Calculated properties

vdW-DF-C09 gives ordered GeS0.25Se0.25Te0.5 (P4/mmm, no. 123) (remark: doubtful: it includes the strain energy of another functional's geometry) a formation enthalpy of -0.17 eV per atom.
r2SCAN predicts that BeF6HoK (P2_1/m, no. 11) has an electric field gradient Vzz at K of 0.72 ×10²¹ V/m², a K quadrupolar asymmetry parameter ηQ of 0.78, an absolute value of the nuclear quadrupole coupling constant of potassium of 1.05 MHz, a highest nuclear quadrupole resonance frequency of potassium of 0.577 MHz, an electric field gradient Vzz at Be of -0.087 ×10²¹ V/m² and a Be quadrupolar asymmetry parameter ηQ of 0.76.
HSE06 gives RuO(PO4) (C2/c) a theoretical minimum direct band gap of 1.81 eV.
r2SCAN gives SeZr2 (Pnnm, no. 58) (at 300 K) a 50% thermal conductivity accumulation frequency of 67 1/cm and a 90% thermal conductivity accumulation frequency of 141 1/cm.
HSE06 gives a defect pair of a La-on-Hf substitution and a Ta-on-Hf substitution (La_Hf–Ta_Hf) in HfO2 (Pca2_1, no. 29) (remark: the host may rearrange around La_Hf–Ta_Hf(+2); another spin is within 0.1 eV) a total spin moment for q = +2 of 2 μ_B.
r2SCAN+U+rVV10 gives Cl3FrNi (P6_3/mmc, no. 194) an energy offset ΔE to the next same-spin valence band of 0.00 eV.
HSE06 gives Mn2CrGeS6 (R3) (+1.5% uniaxial strain along [0001]) a magnetic moment of 1.03 μB per atom.
Boltzmann equation in r2SCAN gives DyWB4 (Pbam) a fraction of the phonon thermal conductivity carried by interband tunneling at room temperature (r2SCAN BTE) of 0.70 %, a κph anisotropy ratio (max/min, 300 K, r2SCAN-BTE) of 1.36, a lattice thermal conductivity along the least conductive direction at room temperature (BTE, r2SCAN) of 32.86 W/m-K, a r2SCAN BTE mode-averaged phonon linewidth normalized by frequency at room temperature of 0.35 % and an avg. lattice thermal conductivity (LTC) at room temperature with the r2SCAN meta-GGA of 38.2 W/m-K.
r2SCAN predicts that B2GaIr5Mn2 (P4/mbm, no. 127) has a formation enthalpy of -0.49 eV per atom.
r2SCAN+rVV10 predicts that BiCa6Sb3 (Cmc2_1, no. 36) has a formation enthalpy of -1.08 eV per atom.
r2SCAN gives CsF6Fr2Sc(331) surface (Fm-3m, no. 225) an E_surf of 0.31 J m-2.
r2SCAN gives CaSr2Te3 (P-3m1, no. 164) a lowest zone-center optical phonon frequency (negative if imaginary) of 65.35 1/cm, a lattice thermal conductivity at room temperature, averaged over x, y and z of 5.719 W/m-K, a 300 K lattice thermal conductivity (LTC) transverse to the c axis of 5.617 W/m-K, a lattice thermal conductivity κL along c at room temperature of 5.923 W/m-K and a direction-averaged lattice contribution to the thermal conductivity at room temperature with every element isotopically pure of 5.895 W/m-K.